Simulation summary

LaS2 (Pnma)
functional: r²SCAN+SOC
remark: The undoped crystal's own electrons and holes change the coefficient by 10 μV/K or more up to 10¹⁸ per cm³ at 900 K, and the second set's often at heavier doping and lower temperature too. Those values hang on the gap, and on giving electrons and holes the same relaxation time. r2SCAN usually makes a gap too narrow. HSE06 gives these bands a gap of 1.30 eV
undoped conductivity over relaxation time (a, 600 K): 0.0014 ×10¹⁸ per Ω m s
undoped conductivity over relaxation time (a, 900 K): 0.045 ×10¹⁸ per Ω m s
undoped conductivity over relaxation time (b, 600 K): 0.00046 ×10¹⁸ per Ω m s
undoped conductivity over relaxation time (c, 600 K): 0.0011 ×10¹⁸ per Ω m s
undoped conductivity over relaxation time (c, 900 K): 0.036 ×10¹⁸ per Ω m s